{"formula": "CaLaRhPt", "sg": "Amm2", "xc": "PET-OMat-S (machine-learned potential)", "average volume per atom [Å³ per atom]": 23.7}
{"formula": "MgMnTeO₆", "sg": "No. 149", "xc": "DFT-HSE06", "remark": "not the ground state", "largest atomic spin magnetic moment [Bohr magnetons]": 2.727}
{"formula": "FeIn2Te4", "sg": "I-4", "xc": "r2SCAN+rVV10", "avg. Bader vol. (Fe) [Å³]": 16.7, "avg. Bader vol. (In) [Å³]": 24.4, "avg. Bader vol. (Te) [Å³]": 42.1}
{"formula": "SrMg₃In₄", "sg": "No. 123", "xc": "DFT-r2SCAN", "unscreened Drude plasma frequency ħω_p [eV]": 6.65, "smallest eigenvalue of the unscreened plasma frequency tensor [eV]": 6.13, "ħω of the lowest plasmon [eV]": 11.13, "plasmonic figure of merit −ε′/ε″ at 633 nm": 1.5, "solar-weighted absorptance of an optically thick sample [%]": 19, "fraction of daylight transmitted by a 10-nm-thick film [%]": 26}
{"formula": "monoclinic HfO₂", "case": "silicon replacing hafnium neighboring a lithium interstitial defect (Si_Hf–Liᵢ)", "xc": "DFT-HSE06", "remark": "some electrons of Si_Hf(-2) may be the host's own", "pairing energy (> 0 is attractive) for Si_Hf²⁻ + Liᵢ¹⁺ -> (Si_Hf–Liᵢ)¹⁻ [eV]": 1.66}
{"formula": "HfFeRhAl", "sg": "No. 216", "xc": "DFT-r2SCAN", "1D u_rms(Hf) at 0 K [Å]": 0.027, "1D u_rms(Fe) at 0 K [Å]": 0.038, "1D u_rms(Rh) at 0 K [Å]": 0.031, "1D u_rms(Al) at 0 K [Å]": 0.047}
{"formula": "Cu₂ZnGeTe₃S", "sg": "No. 8", "case": "vacant germanium site (Va_Ge)", "xc": "r2SCAN+rVV10 with HSE06 band edges", "number of unpaired electrons in the +2 charge state": 0.00, "number of unpaired electrons in the +1 charge state": 1, "number of unpaired electrons in the 0 charge state": 0.00, "number of unpaired electrons in the -2 charge state": 0.00}
{"formula": "BaAuSb", "sg": "No. 109", "xc": "r2SCAN+rVV10", "density of states at the Fermi energy including spin-orbit interaction [per eV per atom]": 0.04}
{"formula": "GaCr5S8", "sg": "Cm", "xc": "r2SCAN shifted to the HSE06 gap", "RI at 589 nm (vibration direction 6° from a)": 3.36, "refractive index at 589 nm nearly normal to the ab plane": 3.48, "real part of the refractive index for E ∥ b at 589 nm": 3.63}
{"formula": "SrSi₆N₈ (100)/cubic GeTe (100)", "xc": "r2SCAN+rVV10 with HSE06 band edges", "valence band discontinuity ΔEv (positive if higher in the film) [eV]": -2.47, "conduction band discontinuity ΔEc (positive if higher in the film) [eV]": 1.69}
{"formula": "1T-TiS₂", "sg": "No. 164", "xc": "r2SCAN with spin–orbit coupling", "remark": "The undoped crystal's own electrons and holes change the coefficient by 10 μV/K or more up to 10¹⁹ per cm³ at 300 K, up to 10²⁰ at 600 K and up to 10²⁰ at 900 K, and the second set's often at heavier doping and lower temperature too. Those values hang on the gap, and on giving electrons and holes the same relaxation time. r2SCAN usually makes a gap too narrow. HSE06 gives these bands a gap of 0.57 eV", "a-axis electrical conductivity per relaxation time σ/τ of the undoped material at 300 K [×10¹⁸ per Ω m s]": 0.61, "a-axis electrical conductivity per relaxation time σ/τ of the undoped material at 600 K [×10¹⁸ per Ω m s]": 4.6, "a-axis electrical conductivity per relaxation time σ/τ of the undoped material at 900 K [×10¹⁸ per Ω m s]": 12, "intrinsic σ/τ along c at 300 K [×10¹⁸ per Ω m s]": 0.10, "intrinsic σ/τ along c at 600 K [×10¹⁸ per Ω m s]": 1.5, "intrinsic σ/τ along c at 900 K [×10¹⁸ per Ω m s]": 5.3}
{"formula": "NiMn₂O₈", "sg": "No. 147", "xc": "GW (G0W0 from r2SCAN)", "calculated lowest direct bandgap [eV]": 2.37, "calculated fundamental gap including spin–orbit effects [eV]": 2.25, "renormalisation factor Z at the valence-band maximum": 0.66, "CBM quasiparticle weight Z": 0.65}
{"formula": "AgCuIn₂Se₄(1 0 1) surface", "sg": "No. 82", "case": "top layer Cu, then Se and Ag, from the bulk band edges", "xc": "r2SCAN+rVV10", "surface electron affinity χ [eV]": 5.20}
{"formula": "CuPdTe4", "sg": "P2/m", "xc": "r2SCAN+rVV10", "Vzz(Cu) [×10²¹ V/m²]": -1.33, "copper electric field gradient (EFG) asymmetry parameter": 0.49, "abs(CQ) for Cu [MHz]": 7.05, "highest nuclear quadrupole resonance frequency of copper [MHz]": 3.67, "Vzz(Pd) [×10²¹ V/m²]": 1.43, "palladium electric field gradient (EFG) asymmetry parameter": 0.59}
{"formula": "YPd2Bi", "sg": "Pmmn", "xc": "DFT-r2SCAN", "Im ε_inter at ħω = 0.5 eV": 37, "Im ε_inter at ħω = 0.75 eV": 39, "Im ε_inter at ħω = 1 eV": 36, "Im ε_inter at ħω = 1.25 eV": 36, "Im ε_inter at ħω = 1.5 eV": 32, "Im ε_inter at ħω = 2 eV": 17}
{"formula": "GdAg₆O₈Cl", "sg": "No. 225", "xc": "DFT-r2SCAN", "total magnetic moment per atom [μ_B/atom]": 0.42}
{"formula": "Nb₃Se₄", "sg": "No. 176", "case": "tellurium replacing selenium (Te_Se) (6-fold site), site fraction 1/24", "xc": "DFT-HSE06", "substitution energy [eV]": 1.14}
{"formula": "Na2TbWO4(PO4)", "sg": "Ibca", "xc": "DFT-r2SCAN", "avg. Bader vol. (Na) [Å³]": 9.9, "avg. Bader vol. (Tb) [Å³]": 13.0, "avg. Bader vol. (W) [Å³]": 11.8, "avg. Bader vol. (P) [Å³]": 2.7, "avg. Bader vol. (O) [Å³]": 17.5}
{"formula": "Cs₃Bi₂", "sg": "No. 15", "xc": "r2SCAN+rVV10", "phonon cut-off frequency ν_max [1/cm]": 128, "arithmetic mean of the phonon frequencies [1/cm]": 50, "Debye temp. (from avg. phonon frequency) [K]": 96, "maximum phonon gap width Δω_max [1/cm]": 42, "E_ZPE [meV atom⁻¹]": 9.4, "constant-volume specific heat capacity at 298 K [J g⁻¹ K⁻¹]": 0.152}
{"formula": "In0.5Al0.5As0.25P0.75/In0.375Al0.625P on GaAs(001)", "xc": "HSE06 with spin–orbit coupling", "valence band discontinuity ΔEv (positive if higher in the first layer) [eV]": 0.224, "calculated band gap of the first layer [eV]": 2.109, "calculated band gap of the second layer [eV]": 2.141}
{"formula": "Ca(BF₄)₂", "sg": "No. 12", "case": "electrons", "xc": "r2SCAN with spin–orbit coupling", "Seebeck coefficient (1e+18 cm⁻³ doping, 300 K) [uV/K]": -457, "Seebeck coefficient (1e+19 cm⁻³ doping, 300 K) [uV/K]": -263, "Seebeck coefficient (1e+20 cm⁻³ doping, 300 K) [uV/K]": -99, "Seebeck coefficient (1e+21 cm⁻³ doping, 300 K) [uV/K]": -22}
{"formula": "Mg2Sn2Se3Te", "sg": "Cm", "case": "on the lattice of Mg2Pb2Se3Te", "xc": "DFT-PBEsol", "calculated min. direct gap [eV]": 0.740}
{"formula": "KNaCuBr₃", "sg": "No. 11", "xc": "r2SCAN+rVV10", "valence-band separation Ev1 − Ev2 [eV]": 0.07}
{"formula": "Lu2W3O12", "sg": "C2/c", "xc": "DFT-r2SCAN", "O 2p orbital occupancy per atom": 4.8, "centre of gravity of the occupied O 2p states with respect to the top of the valence band [eV]": -2.26}
{"formula": "LiAsSeS", "sg": "No. 6", "xc": "r2SCAN shifted to the HSE06 gap", "static refractive index n(0)": 4.16, "high-frequency relative permittivity": 17.3, "refractive index at 589 nm": 3.48, "optical anisotropy Δn in the long-wavelength limit": 2.450, "refractive-index anisotropy at 589 nm": 0.755, "optical absorption edge at 1 μm⁻¹ (direct transitions only) [eV]": 0.56}
{"formula": "Zr₂CN", "sg": "No. 166", "xc": "DFT-r2SCAN", "heat of formation [eV per atom]": -1.53}
{"formula": "hexagonal Cs₂NaFeF₆", "xc": "r2SCAN+U", "average phonon frequency of the Cs atoms [1/cm]": 67, "average phonon frequency of the Na atoms [1/cm]": 209, "average phonon frequency of the Fe atoms [1/cm]": 279, "average phonon frequency of the F atoms [1/cm]": 252}
{"formula": "Ca3Au2Bi2", "sg": "Immm", "xc": "r2SCAN+rVV10", "ρ [g/cm3]": 7.86, "energy above the lowest-energy combination of other phases [meV atom⁻¹]": 98, "E_coh [eV per atom]": 3.54, "DOS(EF) [per eV per atom]": 0.39}
{"formula": "Ta5NbS6", "sg": "P-31m", "xc": "PET-OMat-S (machine-learned potential)", "transverse elastic wave velocity in the polycrystal [km s⁻¹]": 3.139, "Debye temperature ΘD from the average sound velocity [K]": 417.8}
{"formula": "Ge₀.₇₁₈₇₅Si₀.₂₈₁₂₅–Si heterointerface on Si(001)", "xc": "HSE06 with spin–orbit coupling", "conduction band discontinuity ΔEc (positive if higher in the second layer) [eV]": -0.260, "valence band discontinuity ΔEv (positive if higher in the first layer) [eV]": 0.753, "calculated band gap of the first layer [eV]": 0.630, "calculated band gap of the second layer [eV]": 1.123}
{"formula": "MgZr₃", "sg": "No. 139", "xc": "DFT-r2SCAN", "maximum ρλ over the transport axes [×10⁻¹⁶ Ω m²]": 31.5}
{"formula": "Mg₂Ge (110)/KPrO₂ (10-14)", "xc": "r2SCAN+rVV10 with HSE06 band edges", "remark": "4f levels left out", "valence band discontinuity ΔEv (positive if higher in the film) [eV]": 3.49, "conduction band discontinuity ΔEc (positive if higher in the film) [eV]": -1.12}